Simulation summary

C10H4AgN2S8 in Pnnm; DFT-HSE06; computed band gap 0.00 eV
C30H22N2O2S4 in P-1; r2SCAN+rVV10 shifted to the HSE06 gap; zero-frequency electronic refractive index 2.16; clamped-ion dielectric permittivity ε(∞) 4.65; refractive index at a wavelength of 589 nm 2.73; birefringence Δn at long wavelengths 0.708; birefringence at a wavelength of 589 nm 2.056; direct absorption edge (α = 1 μm⁻¹) 1.21 eV
Si0.967Sn0.033 in Fd-3m, random alloy; DFT-HSE06; computed band gap 1.10 eV
trigonal MgNiFe₂O₆ in P3̄m1; r2SCAN+U; average volume per atom 10.2 Å³ per atom
crystalline NbW on amorphous Al2O3 with 2 O/nm² between them; DFT-r2SCAN (remark: a learned potential made the glass); work function of the metal surface exposed by separating the interface 4.734 eV; ideal work of separation with unrelaxed surfaces 2.192 J m-2
orthorhombic InSnF₃ in Cmc2₁; r2SCAN+rVV10; effective hole mass parallel to a 0.89 m_e; hole effective mass along the c axis 1.6 m_e; hole effective mass along b 15 m_e
orthorhombic CsTbZnSe₃ in Cmcm, at T = 600 K; r2SCAN+rVV10; κ_L ∥ a (within one 100 nm grain) 1.0 W m-1 K-1; κ_L ∥ b (within one 100 nm grain) 0.30 W m-1 K-1; κ_L ∥ c (within one 100 nm grain) 0.63 W m-1 K-1
tetragonal La₂NiRuB₂N₂ in P4̄m2; DFT-r2SCAN; V_zz(La) -2.68 ×10²¹ V/m²; η_Q(La) 0.58; magnitude of the La quadrupole coupling constant 13.4 MHz; La NQR frequency ν_NQR (highest line) 2.76 MHz; V_zz(Ni) 6.83 ×10²¹ V/m²; η_Q(Ni) 0.00